AgPt3 in Pmmm / PBEsol / lowest optical-branch frequency at the BZ center (negative for an imaginary mode): 78.89 1/cm / mean linear thermal expansivity at room temperature: 9.514 ×10⁻⁶ K⁻¹ / average Grüneisen parameter at room temperature: 2.491 / isobaric heat capacity at room temperature: 102.00 J/(mol K) / entropy at 298.15 K: 161.12 J/(mol K)
Te in P3121, at 1.5 GPa / r2SCAN / lowest optical-branch frequency at the BZ center (negative for an imaginary mode): 88.45 1/cm / mean linear thermal expansivity at room temperature: 15.91 ×10⁻⁶ K⁻¹ / α<sub>⊥c</sub>(300 K): 23.62 ×10⁻⁶ K⁻¹ / average Grüneisen parameter at room temperature: 1.033 / isobaric heat capacity at room temperature: 24.86 J/(mol K) / entropy at 298.15 K: 48.59 J/(mol K) [observed: Te (A8, P3121) at ambient pressure: linear thermal expansion coefficient 27.2 10⁻⁶/K (in the basal plane); Te (P3121) at ambient pressure: linear thermal expansion coefficient 16.75 10⁻⁶/K (313 K), Grüneisen parameter 0.92 (298 K), heat capacity 25.07 J/(mol K) (300 K); Te (hexagonal (trigonal symmetry), P3121) at ambient pressure: standard entropy 11.88 cal/(mol K) (298 K)]
marcasite FeTe<sub>2</sub> / r2SCAN / lowest optical-branch frequency at the BZ center (negative for an imaginary mode): 116.4 1/cm / mean linear thermal expansivity at room temperature: 9.582 ×10⁻⁶ K⁻¹ / average Grüneisen parameter at room temperature: 1.530 / isobaric heat capacity at room temperature: 71.10 J/(mol K) / entropy at 298.15 K: 94.44 J/(mol K) [observed: heat capacity 73.89 J/(mol K) (302.2 K), standard entropy 100.3 J/(mol K) (298 K)]
α-SnS in Pnma, at 3 GPa / r2SCAN / lowest optical-branch frequency at the BZ center (negative for an imaginary mode): 43.08 1/cm / mean linear thermal expansivity at room temperature: 9.351 ×10⁻⁶ K⁻¹ / average Grüneisen parameter at room temperature: 0.721 / isobaric heat capacity at room temperature: 47.44 J/(mol K) / entropy at 298.15 K: 74.30 J/(mol K) [observed: SnS (B29, Pnma) at ambient pressure: heat capacity 49.3 J/(mol K) (298.15 K); SnS (orthorhombic, Pnma) at ambient pressure: standard entropy 77 J/(mol K) (298 K); SnS (α, Pnma) at ambient pressure: linear thermal expansion coefficient 14.1 10⁻⁶/K (300 K, average over axes)]
Sr2FeH6 in Fm-3m / PET-OMAD-S (machine-learned potential) / lowest optical-branch frequency at the BZ center (negative for an imaginary mode): 132.1 1/cm / mean linear thermal expansivity at room temperature: 11.44 ×10⁻⁶ K⁻¹ / average Grüneisen parameter at room temperature: 0.902 / isobaric heat capacity at room temperature: 111.78 J/(mol K) / entropy at 298.15 K: 124.38 J/(mol K)
AuCu in Pmmn / PET-OMAD-S (machine-learned potential) / lowest optical-branch frequency at the BZ center (negative for an imaginary mode): 73.54 1/cm / mean linear thermal expansivity at room temperature: 15.41 ×10⁻⁶ K⁻¹ / average Grüneisen parameter at room temperature: 2.527 / isobaric heat capacity at room temperature: 49.90 J/(mol K) / entropy at 298.15 K: 80.96 J/(mol K) [observed: AuCu (phase not stated): heat capacity 11.9 cal/(mol K) (298.15 K), standard entropy 19.1 cal/(mol K) (298.15 K); AuCu (ordered, face-centred tetragonal, P4/mmm): linear thermal expansion coefficient 13.3 10⁻⁶/K (293 K)]
Ti2MoGa in Fm-3m / PBEsol / lowest optical-branch frequency at the BZ center (negative for an imaginary mode): 161.4 1/cm / mean linear thermal expansivity at room temperature: 7.915 ×10⁻⁶ K⁻¹ / average Grüneisen parameter at room temperature: 1.536 / isobaric heat capacity at room temperature: 94.72 J/(mol K) / entropy at 298.15 K: 116.16 J/(mol K)
Hf3SiO8 in P-43m / r2SCAN / lowest optical-branch frequency at the BZ center (negative for an imaginary mode): 87.05 1/cm / mean linear thermal expansivity at room temperature: 5.728 ×10⁻⁶ K⁻¹ / average Grüneisen parameter at room temperature: 1.588 / isobaric heat capacity at room temperature: 211.3 J/(mol K) / entropy at 298.15 K: 197.8 J/(mol K)
Ca<sub>2</sub>PtPd in Fm-3m / PET-OMAD-S (machine-learned potential) / lowest optical-branch frequency at the BZ center (negative for an imaginary mode): 70.95 1/cm / mean linear thermal expansivity at room temperature: 17.59 ×10⁻⁶ K⁻¹ / average Grüneisen parameter at room temperature: 1.835 / isobaric heat capacity at room temperature: 98.84 J/(mol K) / entropy at 298.15 K: 169.68 J/(mol K)
CsAuS in Cmcm / r2SCAN / lowest optical-branch frequency at the BZ center (negative for an imaginary mode): 26.52 1/cm / mean linear thermal expansivity at room temperature: 32.15 ×10⁻⁶ K⁻¹ / average Grüneisen parameter at room temperature: 1.295 / isobaric heat capacity at room temperature: 73.86 J/(mol K) / entropy at 298.15 K: 145.44 J/(mol K)
NbVMo<sub>2</sub> in Fm-3m / PET-OMAD-S (machine-learned potential) / lowest optical-branch frequency at the BZ center (negative for an imaginary mode): 192.2 1/cm / mean linear thermal expansivity at room temperature: 6.367 ×10⁻⁶ K⁻¹ / average Grüneisen parameter at room temperature: 1.561 / isobaric heat capacity at room temperature: 93.36 J/(mol K) / entropy at 298.15 K: 114.92 J/(mol K)
α-Ti / PBEsol / lowest optical-branch frequency at the BZ center (negative for an imaginary mode): 126.9 1/cm / mean linear thermal expansivity at room temperature: 7.418 ×10⁻⁶ K⁻¹ / average Grüneisen parameter at room temperature: 1.099 / isobaric heat capacity at room temperature: 24.31 J/(mol K) / entropy at 298.15 K: 31.75 J/(mol K) [observed: linear thermal expansion coefficient 8.5 10⁻⁶/K (hexagonal), Grüneisen parameter 1.2, heat capacity 25 J/(mol K) (hcp, 300 K), standard entropy 30.63 J/(mol K) (α, 298 K)]